We ran r²SCAN+rVV10 on Th₃RhTe₂ (No. 123) and found that its density is 11.05 g/cm3, its energy relative to the most stable decomposition products is 239 meV atom⁻¹, its cohesive energy E_c is 5.93 eV/atom and its DOS(E_F) is 0.89 per eV per atom.